Computed values

formula; space group; method; result
STe2Zn3; I-4m2; SevenNet-l3i5 (machine-learned potential); "volume of the unit cell (12 atoms) 315.6 Å³; volume per atom 26.30 Å³"
lanthanum lutetium oxide; P-6m2; PET-MAD-S 1.6 (machine-learned potential); "conventional cell volume (Z = 1) 99.17 Å³; volume per atom 19.83 Å³"
YbDS; C2/m; DFT-r2SCAN; "unit cell volume 278.3 Å³; number of formula units Z 2"
AuTaH6; R-3m; DFT-PBEsol; volume of the unit cell (hexagonal axes, Z = 3) 164.2 Å³